crystal & space group & functional & result \\
\hline
Ta12Sn3As & Pmmm & DFT-r2SCAN & EFG tensor eigenvalue V$_{zz}$ for As -2.05 ×10²¹ V/m²; arsenic electric field gradient (EFG) asymmetry parameter 0.16; modulus of the arsenic nuclear quadrupole coupling e²Qq/h 15.4 MHz; As NQR frequency ν$_{NQR}$ (highest line) 7.75 MHz \\
Ca2AgIn7 & P-4m2 & DFT-r2SCAN & EFG tensor eigenvalue V$_{zz}$ for Ca 1.01 ×10²¹ V/m²; calcium electric field gradient (EFG) asymmetry parameter 0.70; modulus of the calcium nuclear quadrupole coupling e²Qq/h 0.998 MHz; Ca NQR frequency ν$_{NQR}$ (highest line) 0.203 MHz; EFG tensor eigenvalue V$_{zz}$ for Ag -4.24 ×10²¹ V/m²; silver electric field gradient (EFG) asymmetry parameter 0.00 \\
YWN$_{2}$ & Pnma, #62 & DFT-r2SCAN & EFG tensor eigenvalue V$_{zz}$ for Y 2.48 ×10²¹ V/m²; yttrium electric field gradient (EFG) asymmetry parameter 0.79; EFG tensor eigenvalue V$_{zz}$ for W -15.9 ×10²¹ V/m²; tungsten electric field gradient (EFG) asymmetry parameter 0.57 \\
Sr$_{2}$AgRhO$_{5}$ & Cmcm, #63 & DFT-r2SCAN & EFG tensor eigenvalue V$_{zz}$ for Rh -2.97 ×10²¹ V/m²; rhodium electric field gradient (EFG) asymmetry parameter 0.19 \\